r²SCAN+rVV10 predicts that bilayer MgCu3Cl2(OH)6 has a separation work of 0.729 J m-2, a shear-mode force constant per unit area of 48.4 GPa/nm and an interlayer gap between outermost atomic planes of 1.51 Å.
r²SCAN+rVV10 predicts that C17H14FIO2S (P-1, No. 2) has an average partial charge on carbon by Bader partitioning of 0.05 e, an average partial charge on hydrogen by Bader partitioning of 0.06 e, an average partial charge on oxygen by Bader partitioning of -1.24 e, an average partial charge on sulfur by Bader partitioning of 1.34 e, an average partial charge on iodine by Bader partitioning of 0.14 e and an average partial charge on fluorine by Bader partitioning of -0.70 e.